Compound  Symmetry  Theory  Result
HfNb  P4/nmm  r2SCAN  E$_{hull}$ 53 meV per atom; cohesive energy 6.34 eV per atom; density of states at the Fermi level 1.40 per eV per atom; γ$_{bare}$ 6.60 mJ/(mol K²); density 11.19 g/cm3; ΔH$_f$ (incl. SOC) 0.050 eV per atom
Sc2Zn7  Cmcm  r2SCAN  E$_{hull}$ 5 meV per atom; cohesive energy 2.37 eV per atom; density of states at the Fermi level 0.32 per eV per atom; γ$_{bare}$ 6.75 mJ/(mol K²); density 6.45 g/cm3
tetragonal O$_2$P$_3$Sr$_6$  #139  r2SCAN+rVV10  E$_{hull}$ 92 meV per atom; cohesive energy 4.39 eV per atom; density of states at the Fermi level 0.51 per eV per atom; γ$_{bare}$ 13.2 mJ/(mol K²); density 3.82 g/cm3
cubic Cu$_4$PdZr  #216  r2SCAN  E$_{hull}$ 0.0 meV per atom; cohesive energy 4.57 eV per atom; density of states at the Fermi level 0.30 per eV per atom; γ$_{bare}$ 4.32 mJ/(mol K²); density 9.29 g/cm3